| crystal | space group | case | measured | theory | remark | result |
|---|---|---|---|---|---|---|
| Na2B2S5 | Pnma, No. 62 | - | - | r²SCAN | - | ratio of bulk modulus to shear modulus 2.20; compressional wave velocity 3.68 km s⁻¹; speed of sound (transverse waves) 1.96 km s⁻¹; mean acoustic wave velocity 2.19 km s⁻¹; Debye temperature (ΘD) 234 K; minimum lattice thermal conductivity κ_min 0.55 W/(m K) |
| KSmS2(10-14)/PbS(100) | - | - | - | r²SCAN+rVV10 | - | work per unit area to separate the interface into two free surfaces 0.887 J/m2; smallest cross-interface atomic separation 2.83 angstrom; dipole potential step across the interface -0.554 eV |
| Ca2LaAg | Cmcm, No. 63 | - | - | r²SCAN | - | crystal binding energy relative to isolated atoms 2.86 eV atom⁻¹; ρ 3.96 g/cm³ |
| CaAgBiF6 | P42nm, No. 102 | n-type conduction | - | HSE06+SOC | The electrons are so heavy that they may hop rather than move in bands, which the calculation assumes | Seebeck coefficient (1e+18 cm⁻³ doping, 900 K) -810 μV/K; Seebeck coefficient (1e+19 cm⁻³ doping, 900 K) -612 μV/K; Seebeck coefficient (1e+20 cm⁻³ doping, 900 K) -413 μV/K; Seebeck coefficient (1e+21 cm⁻³ doping, 900 K) -210 μV/K |
| Mn2Pd | I4/mmm, No. 139 | - | - | r²SCAN | - | maximum local magnetic moment 3.97 μB; μ0M 0.00 T; abs(P(EF)) 0.00 %; energy gain of the FM state over the most stable alternative spin configuration -269.3 meV per magnetic atom |
| SrCu2GeS4 | P3221, No. 154 | [11-20] axis strained by +4.5%, remaining dimensions unchanged | unstrained SrCu2GeS4 (trigonal): band gap = 2.8 eV | HSE06 | - | calculated VBM–CBM gap 2.34 eV |
| WPd6Cu | P4/mmm | - | - | r²SCAN | - | lightness (L*) 85; redness (a*) 2; yellowness (b*) 2; chroma C* 3 |
| Sb2O5 | Cmmm | - | - | r²SCAN | has imaginary modes | lowest phonon frequency ω_min (imaginary shown as negative) -138 cm-1 |